We ran r2SCAN with HSE06 band edges on zirconium incorporated on the yttrium sublattice in monoclinic strontium yttrium fluoride SrYF5 in C2/c, monoclinic (in the growth regime where the defect forms most readily) and found that its ΔE_f(q = +1) with the Fermi energy at the VBM is -6.78 eV, its ΔE_f(q = 0) with the Fermi energy at the VBM is 0.30 eV and its ΔE_f(q = -1) with the Fermi energy at the VBM is 9.37 eV. When sulfur on the cadmium site in cubic cadmium beryllium sulfide Cd3BeS4 in P-43m, cubic (in the growth regime where the defect forms most readily) is calculated with r2SCAN with HSE06 band edges (remark: further charges may be stable), the ΔE_f(q = +4) with the Fermi energy at the VBM is 1.20 eV, the ΔE_f(q = +3) with the Fermi energy at the VBM is 0.54 eV, the ΔE_f(q = +2) with the Fermi energy at the VBM is 0.43 eV, the ΔE_f(q = +1) with the Fermi energy at the VBM is 0.89 eV, the ΔE_f(q = 0) with the Fermi energy at the VBM is 1.72 eV and the ΔE_f(q = -1) with the Fermi energy at the VBM is 3.78 eV. We ran r2SCAN with HSE06 band edges on a sulfur self-interstitial in hexagonal beta-copper(I) thiocyanate (chemical potentials set by the host's decomposition products) and found that its ΔE_f(q = +1) with the Fermi energy at the VBM is 1.97 eV, its ΔE_f(q = 0) with the Fermi energy at the VBM is 1.42 eV, its ΔE_f(q = -1) with the Fermi energy at the VBM is 3.02 eV and its ΔE_f(q = -2) with the Fermi energy at the VBM is 5.46 eV. We ran r2SCAN with HSE06 band edges on potassium incorporated on the barium sublattice in triclinic BaSi7P10 in P1, triclinic (in the growth regime where the defect forms most readily) (remark: further charges may be stable) and found that its ΔE_f(q = 0) with the Fermi energy at the VBM is 0.85 eV and its ΔE_f(q = -1) with the Fermi energy at the VBM is 1.22 eV.